formula	symmetry	case	method	remark	result
Be4Se3O	P-43m	-	DFT-LDA	-	lowest zone-center optical phonon frequency (negative if imaginary) 146.9 cm^-1; mean clamped-ion dielectric constant 6.169; static refractive index n(0) averaged over directions 2.484; optical birefringence (extraordinary minus ordinary) 0.000
monoclinic Pb5 S6 Sr1	C2/m	-	PET-OMat-S (machine-learned potential)	-	lowest zone-center optical phonon frequency (negative if imaginary) 43.87 cm^-1
orthorhombic Ag2 Sc1 Ti1	Pmma	-	SevenNet-l3i5 (machine-learned potential)	doubtful: it relaxed to a cell whose proportions differ from the given one's by over 8%	lowest zone-center optical phonon frequency (negative if imaginary) 63.29 cm^-1
PdSn	P63/mmc	-	GGA-PBEsol	-	lowest zone-center optical phonon frequency (negative if imaginary) 110.2 cm^-1
Pd4S	P-421c	+3.6% uniaxial strain along [100]	HSE	-	lowest zone-center optical phonon frequency (negative if imaginary) 38.69 cm^-1
Sr2GeO4	P21/m	at 6 GPa	GGA-PBEsol	-	lowest zone-center optical phonon frequency (negative if imaginary) 16.34 cm^-1; mean clamped-ion dielectric constant 3.471; static refractive index n(0) averaged over directions 1.863
Ga2AlAsSb2	Imm2	-	GGA-PBEsol	-	lowest zone-center optical phonon frequency (negative if imaginary) 55.69 cm^-1
hexagonal Hg2 Mg1 Se3	P6₃mc	-	r²SCAN	-	lowest zone-center optical phonon frequency (negative if imaginary) 15.70 cm^-1; lattice thermal conductivity at 300 K, averaged over x, y and z 0.917 W/m·K; κ_lat ⊥ c at 300 K 1.129 W/m·K; orientation-averaged phonon thermal conductivity at 300 K for isotopically pure material 0.928 W/m·K
CaF2-type iron disilicide	-	biaxial ε∥ = -0.5%, (111) plane	HSEsol	-	lowest zone-center optical phonon frequency (negative if imaginary) 291.2 cm^-1
cubic palladium diantimonide (PdSb₂)	Fm3̄m	-	HSE	-	lowest zone-center optical phonon frequency (negative if imaginary) 101.0 cm^-1
BaLaCu4	P6/mmm	on the lattice of BaLaZn4	PET-OMat-S (machine-learned potential)	-	lowest zone-center optical phonon frequency (negative if imaginary) 32.06 cm^-1
hexagonal As1 Ca2 Cu2 Sb1	P6̄m2	-	HSE	-	lowest zone-center optical phonon frequency (negative if imaginary) 64.47 cm^-1
hexagonal F1 Lu1 Se1	P6₃/mmc	-	r²SCAN	-	lowest zone-center optical phonon frequency (negative if imaginary) 79.91 cm^-1; lattice thermal conductivity at 300 K, averaged over x, y and z 3.375 W/m·K; κ_lat ⊥ c at 300 K 3.462 W/m·K; c-axis κ_lat at 300 K 3.202 W/m·K; orientation-averaged phonon thermal conductivity at 300 K for isotopically pure material 3.433 W/m·K
rock-salt TiC	Fm-3m	+2% uniaxial strain along [111]	MEAM (force field)	-	lowest zone-center optical phonon frequency (negative if imaginary) 689.7 cm^-1
Li4Be4AsP3	Imm2	-	PET-MAD-S 1.6 (machine-learned potential)	-	lowest zone-center optical phonon frequency (negative if imaginary) 99.02 cm^-1
rhombohedral Al1 In2 N5 Sc2	R3̄m	-	GGA-PBEsol	-	lowest zone-center optical phonon frequency (negative if imaginary) 94.42 cm^-1; mean clamped-ion dielectric constant 8.898; static refractive index n(0) averaged over directions 2.983
orthorhombic Al1 As4 In4 P1	Imm2	-	GGA-PBEsol	-	lowest zone-center optical phonon frequency (negative if imaginary) 43.78 cm^-1
tetragonal Ag5 Ge1 In1	P4/mmm	-	GGA-PBEsol	-	lowest zone-center optical phonon frequency (negative if imaginary) 63.09 cm^-1; ab-plane electron-phonon resistivity at 300 K 7.962 μΩ cm; phonon contribution to the c-axis resistivity at 300 K 10.71 μΩ cm; λe-ph 0.380; 300 K electron mean free path 11.99 nm
BeCdSe2	Cm	-0.75% biaxial strain in the (010) plane	GGA-PBEsol	-	lowest zone-center optical phonon frequency (negative if imaginary) 37.31 cm^-1; mean clamped-ion dielectric constant 7.004; static refractive index n(0) averaged over directions 2.646
orthorhombic Mg1 O3 Zn2	Cmc2₁	-	r²SCAN	-	lowest zone-center optical phonon frequency (negative if imaginary) 108.4 cm^-1; mean clamped-ion dielectric constant 3.630; static refractive index n(0) averaged over directions 1.905
cubic Laves phase LaMg₂	-	-	r²SCAN	-	lowest zone-center optical phonon frequency (negative if imaginary) 60.01 cm^-1
tetragonal Al2 Rh1 Ru2 Ti1	P4mm	-	PET-OMat-S (machine-learned potential)	-	lowest zone-center optical phonon frequency (negative if imaginary) 113.3 cm^-1
orthorhombic Ge5 La1	Immm	ε_biax = +2.25% in the (100) plane, all other strains zero	PET-OMat-S (machine-learned potential)	-	lowest zone-center optical phonon frequency (negative if imaginary) 53.79 cm^-1
SrNbNO2	I4cm	-0.5% uniaxial strain along [110]	SevenNet-l3i5+D3(BJ) (machine-learned potential)	-	lowest zone-center optical phonon frequency (negative if imaginary) 106.7 cm^-1